| crystal | symmetry | case | method | remark | result |
|---|---|---|---|---|---|
| 2H-copper(I) chromite (11-20) | - | CuCrO2 termination above CuCrO2 | r²SCAN+U | - | surface energy per unit area 1.58 J m⁻² |
| KTaO3 (110) (Pm-3m) on top of Y2Ti2O7 (110) (Fd-3m) | - | - | r²SCAN+rVV10 | - | work of separation (WoS) 1.30 J m⁻²; minimum interfacial distance 1.83 Å; interface dipole 0.668 eV |
| tetragonal PdNaPS4 | I4/mcm | - | hybrid DFT (HSE06) | - | calculated lowest direct bandgap 2.56 eV; calculated Eg^SOC 2.25 eV |
| monoclinic Sc3C2 | C2/m | - | HISS | - | volume 16.8 Å3/atom |
| trigonal La3SeS2 | P-3m1 | - | r²SCAN+rVV10 | - | reflectivity at 450 nm 22 %; reflectivity at 550 nm 22 %; reflectivity at 633 nm 58 %; reflectivity at 650 nm 63 % |
| SrYCuTe3 | Cmcm | - | r²SCAN + SOC | - | valence-band spin splitting Δv 0.00 meV; valence-band spin-splitting constant 0.00 eV Å; conduction-band spin splitting 0.00 meV; spin-splitting parameter α of the conduction band 0.00 eV Å |
| tetragonal Al2PdHf | P4/mmm | - | DFT (r2SCAN) | - | ε2 at 3 eV excluding the intraband (Drude) term 12; ε2 at 5 eV excluding the intraband (Drude) term 11 |
| Sm3InS6 | Pnnm | (100) surface, ending in half a plane of S over S, from the bulk band edges | hybrid DFT (HSE06) | 4f levels left out | E_vac − E_VBM 6.37 eV |